Simulation summary

RuB in P6̄m2 / DFT (r2SCAN) / phonon energy at which the cumulative resistivity at 77 K reaches 50% of its total: 28 meV
La₂PtS in R3̄m, on the lattice of La2PtSe / AM05 / electronic density of states near the Fermi level (within about 0.2 eV): 0.686 states/eV per atom / mean Fermi speed: 2.533 10⁵ m/s
AgAuSe in P2₁, at 300 K / r²SCAN+rVV10 / phonon frequency below which 50% of the heat is carried: 25 cm-1 / phonon frequency below which 90% of the heat is carried: 141 cm-1
Bi₂Se₃ in C2/m, missing selenium atom, site 4i at 0.43 0 0.14 / DD-RSH-CAM (remark: further charges may be stable) / (2+/+) charge transition level above the VBM: 0.80 eV / (2+/+) charge transition level below the CBM: 0.00 eV / (+/0) charge transition level above the VBM: 0.80 eV / (+/0) charge transition level below the CBM: 0.00 eV
RbMnF₄·H₂O(101) surface in C2/c, Rb-terminated, with FH beneath / r²SCAN+U / surface formation energy: 0.30 J/m²
Sr₂CdBr₆ in P2₁/c / hybrid DFT (HSE06) / theoretical VBM–CBM gap: 4.67 eV
Sc5RhIr4 in P4/mmm / DFT (r2SCAN) / Vzz(Rh): 0.49 ×10²¹ V/m² / Rh-site field-gradient asymmetry parameter: 0.00
CuAlSiSe₄ in I4̄, hole transport / HSE06 + spin-orbit coupling / absolute Seebeck coefficient S(T = 900 K) at doping level N = 1e+18 cm⁻³: 809 μV/K / absolute Seebeck coefficient S(T = 900 K) at doping level N = 1e+19 cm⁻³: 610 μV/K / absolute Seebeck coefficient S(T = 900 K) at doping level N = 1e+20 cm⁻³: 412 μV/K / absolute Seebeck coefficient S(T = 900 K) at doping level N = 1e+21 cm⁻³: 215 μV/K